Calculated properties

orthorhombic BaS3 [Aea2, no. 41]
functional: r2SCAN+rVV10
hole effective mass along the b axis: 0.74 m₀
hole effective mass along the a axis: 0.80 m₀
c-axis hole effective mass: 1.1 m₀

Hg3TaSe2F6 [C2/m]
functional: HSE06
calculated energy band gap: 0.55 eV

Y6RhP2S3 [C2/m]
functional: r2SCAN
elastic stiffness constant C46: -7.7 GPa

chalcopyrite CaGeN2
functional: r2SCAN
remark: signs depend on the cell's orientation
piezoelectric matrix element d14 (strain-charge form): 6.4 pC/N
piezoelectric matrix element d36 (strain-charge form): 228 pC/N